First-principles data

## MnSrAsF (space group P4/nmm)
r2SCAN+U results
unit cell volume: 159.5 Å³
number of formula units Z: 2

## YSrSi (space group I4/mmm)
GGA-PBEsol results
unit cell volume (Z = 4): 346.3 Å³